Ti<sub>4</sub>TaCo<sub>3</sub> in P4/mmm, +0.8% [110] uniaxial strain by PBEsol -> lowest optical-branch frequency at the BZ center (negative for an imaginary mode) 66.45 cm-1
Ag2Pt2S6U in No. 12 by HSE06 -> calculated band-gap energy 0.4 eV
NbVAu2 in P4/mmm, +1.5% biaxial strain in the (110) plane by r2SCAN -> lowest optical-branch frequency at the BZ center (negative for an imaginary mode) 71.68 cm-1
SrCa<sub>2</sub>FeH<sub>8</sub> in P-3m1 by HSE06 -> calculated band-gap energy 3.4 eV
MgPd<sub>2</sub>PtO<sub>6</sub> in Cmmm by r2SCAN + SOC (remark: The undoped crystal's own electrons and holes change the coefficient by 10 μV/K or more up to 10²⁰ per cm³ at 300 K, up to 10²⁰ at 600 K and up to 10²¹ at 900 K, and the second set's often at heavier doping and lower temperature too. Those values hang on the gap, and on giving electrons and holes the same relaxation time. r2SCAN usually makes a gap too narrow. HSE06 gives these bands a gap of 0.32 eV) -> a-axis electrical conductivity per relaxation time σ/τ of the undoped material at room temperature 1.3 ×10¹⁸ per Ω m s, a-axis electrical conductivity per relaxation time σ/τ of the undoped material at 600 K 3.4 ×10¹⁸ per Ω m s, a-axis electrical conductivity per relaxation time σ/τ of the undoped material at 900 K 5.2 ×10¹⁸ per Ω m s, conductivity-to-relaxation-time ratio (undoped, b direction, 300 K) 0.38 ×10¹⁸ per Ω m s, conductivity-to-relaxation-time ratio (undoped, b direction, 600 K) 1.3 ×10¹⁸ per Ω m s, conductivity-to-relaxation-time ratio (undoped, b direction, 900 K) 2.6 ×10¹⁸ per Ω m s
Al<sub>4</sub>CO<sub>4</sub> in Cmc2<sub>1</sub>, V<sub>O</sub>, 4a (0, 0.2, 0.84) by r2SCAN with HSE06 band edges -> full width at half maximum of the emission band at room temperature for electron capture at charge +1 0.69 eV
Sc<sub>3</sub>Cu<sub>4</sub>Si<sub>4</sub> in Immm, (121) face, Cu-terminated, with Si beneath by r2SCAN -> outward relaxation of surface Cu atoms relative to the slab center -0.20 angstrom
D019 Fe<sub>3</sub>Sn by SevenNet-0 (machine-learned potential) (remark: without LO-TO splitting) -> highest optical phonon frequency at Γ 208 cm-1
Zn2SnO4 in Pbam by r2SCAN -> lowest optical-branch frequency at the BZ center (negative for an imaginary mode) 51.91 cm-1, average κ<sub>L</sub> at room temperature 10.81 W m⁻¹ K⁻¹, average κ<sub>L</sub> at room temperature (isotopically pure) 11.02 W m⁻¹ K⁻¹
CaSn<sub>2</sub>GeTe<sub>4</sub> in P2/m by r2SCAN+rVV10 -> a-axis hole mass m<sub>h</sub>,a 0.31 m0, m*<sub>h</sub>,b 0.37 m0, hole effective mass m<sub>h</sub>* normal to the (001) plane 0.41 m0
As<sub>2</sub>TeSe<sub>2</sub> in C2/m, electron carriers by r2SCAN + SOC (remark: The undoped crystal's own electrons and holes change the coefficient by 10 μV/K or more up to 10¹⁹ per cm³ at 900 K, and the second set's often at heavier doping and lower temperature too. Those values hang on the gap, and on giving electrons and holes the same relaxation time. r2SCAN usually makes a gap too narrow. HSE06 gives these bands a gap of 0.91 eV) -> maximum PF/τ at room temperature 8.6 ×10¹⁰ W/(m K² s), maximum PF/τ at 600 K 27 ×10¹⁰ W/(m K² s), maximum PF/τ at 900 K 49 ×10¹⁰ W/(m K² s)
WNiSi, (001) film, about 10 Å thick (on the ordered crystal's own axes), with Mo for the outermost W by HSEsol -> workfunction 4.5 eV
Y<sub>2</sub>Ni<sub>4</sub>RhGe<sub>3</sub> in P-4m2 by r2SCAN -> density of states at the Fermi level 0.79 per eV per atom
beta-SeO<sub>2</sub>, (100) face, terminated by a half layer of SeO, with O beneath, from the bulk band edges by HSE06 -> valence band maximum below the vacuum level 8.0 eV
Ca2MgAu3Ga4 in P-4m2 by r2SCAN -> unscreened plasma energy of the conduction electrons 5.98 eV, minimum Drude plasma frequency over polarization directions 5.46 eV, energy of the lowest plasmon mode 12.45 eV, LSPR quality factor −ε′/ε″ (λ = 633 nm) 0.65, percentage of solar radiation absorbed by an opaque slab 29 %, visible light transmittance of a 10 nm film 37 %
Ag<sub>2</sub>CuP<sub>4</sub>O<sub>12</sub> in C2/c by r2SCAN -> enthalpy of formation -1.8 eV per atom
Bi6SnSe10 in R-3m by r2SCAN+rVV10 shifted to the HSE06 gap -> calculated excess of the optical onset over the energy gap 0.42 eV, direct absorption edge (α = 10 μm⁻¹) 1.61 eV, direct contribution to the absorption coefficient at 589 nm 29 per μm, photovoltaic efficiency limit of a 0.5 μm film from direct optical transitions 19.0 %
In<sub>2</sub>Ga<sub>2</sub>PSb<sub>3</sub> in P3m1, P<sub>i</sub><sup>0</sup>, supercell of 32 atoms by r2SCAN -> maximum displacement of a host atom from its unrelaxed position 1.775 angstrom
amorphous Zr<sub>0.58</sub>Ta<sub>0.3</sub>Nb<sub>0.12</sub>O<sub>2.21</sub> by r2SCAN+rVV10 (remark: a learned potential made the glass; this method failed its lab check; its conductivities tend to be low) -> thermal conductivity (Allen-Feldman, 100 K) 0.427 W m⁻¹ K⁻¹, thermal conductivity (Allen-Feldman, 150 K) 0.602 W m⁻¹ K⁻¹, thermal conductivity (Allen-Feldman, 200 K) 0.730 W m⁻¹ K⁻¹, thermal conductivity (Allen-Feldman, 250 K) 0.823 W m⁻¹ K⁻¹, thermal conductivity (Allen-Feldman, 400 K) 0.974 W m⁻¹ K⁻¹, thermal conductivity (Allen-Feldman, 500 K) 1.02 W m⁻¹ K⁻¹
TiMoSiC<sub>3</sub> in P3m1 by PET-OMat-S (machine-learned potential) -> bulk modulus B<sub>0</sub> 186 GPa
Al2SbP in I-42d, at 300 K by r2SCAN+rVV10 -> phonon frequency at which cumulative κ<sub>lat</sub> reaches 50% of the total 44 cm-1, phonon frequency at which cumulative κ<sub>lat</sub> reaches 90% of the total 97 cm-1
θ-Al2O3 in C2/m, Ga on Al's site next to N on O's site by HSE06 -> (+/3+) thermodynamic transition level above the valence band edge 0.03 eV, (+/3+) thermodynamic transition level below the conduction band edge 6.54 eV, (0/+) thermodynamic transition level above the valence band edge 1.33 eV, (0/+) thermodynamic transition level below the conduction band edge 5.24 eV, (-/0) thermodynamic transition level above the valence band edge 2.60 eV, (-/0) thermodynamic transition level below the conduction band edge 3.97 eV
Ti<sub>3</sub>Co<sub>4</sub>Sn in P4/mmm by r2SCAN -> real part of the relative permittivity at 633 nm 22, dielectric loss factor ε″ at 633 nm wavelength 26
Na<sub>2</sub>HgSnS<sub>3</sub>Te in Cm by PBEsol -> lowest optical-branch frequency at the BZ center (negative for an imaginary mode) 33.96 cm-1
Ni<sub>8</sub>As in I4/mmm by r2SCAN -> reflectivity for light of wavelength 450 nm 62 %, reflectivity for light of wavelength 550 nm 67 %, reflectivity for light of wavelength 633 nm 67 %, reflectivity for light of wavelength 650 nm 68 %
Ir<sub>3</sub>PdSi<sub>4</sub> in Pm by r2SCAN (remark: metallic, and in good metals electrons carry most of the heat) -> B/G 2.08, P-wave velocity V<sub>P</sub> 5.49 km s⁻¹, shear wave velocity 2.97 km s⁻¹, average sound velocity 3.32 km s⁻¹, T<sub>Debye</sub> 406 K, κ<sub>L</sub>,min 1.1 W m⁻¹ K⁻¹
GdGaO<sub>3</sub>(001) on top of Ba<sub>3</sub>As<sub>2</sub>O<sub>8</sub>(01-12) by r2SCAN+rVV10 -> work of separation per unit area 1.50 J/m^2, shortest nearest-neighbour distance across the interface 2.30 angstrom, interface dipole 1.15 eV
PdCoNi<sub>2</sub>Si<sub>8</sub> in R-3m, under an applied pressure of 6 GPa by HSE06 -> atomic volume 13 A^3/atom
Cs<sub>2</sub>Tl<sub>2</sub>HgSe<sub>4</sub> in P-1 by r2SCAN+rVV10 -> enthalpy of formation -0.7 eV per atom
bixbyite In2O3 in Ia-3, In vacancy by HSE06 (remark: v_In(+2) can rearrange into a lower defect; the host may rearrange around v_In(+2); another spin is within 0.1 eV) -> μ<sub>spin</sub>(q = +2) 3 Bohr magnetons
Na<sub>4</sub>PoS in I4<sub>1</sub>/amd by r2SCAN+rVV10 shifted to the HSE06 gap -> long-wavelength index of refraction 2.05, electronic dielectric constant 4.19, 589 nm refractive index 2.22, Δn (long-wavelength limit) 0.000, Δn(589 nm) 0.026, direct absorption edge (α = 1 μm⁻¹) 2.45 eV
Mg<sub>3</sub>Ti<sub>2</sub>AlB<sub>12</sub> in P6mm, spin-orbit: if heavy by isotropic Eliashberg theory in r2SCAN -> T<sub>c</sub> from the isotropic Eliashberg equations using r2SCAN with any SOC correction applied 0.3 K